We ran PBEsol against the same structure on triclinic Li4MoO5 (P-1, no. 2) (compare: structure) and found that its relative energy ΔE_PBEsol referenced to the lower-energy structure reported for the trial is 4 meV atom⁻¹. When CsCl-type AgBr (compare: structure) is calculated with PBEsol against the same structure, the relative energy ΔE_PBEsol referenced to the lower-energy structure reported for the trial is 180 meV atom⁻¹.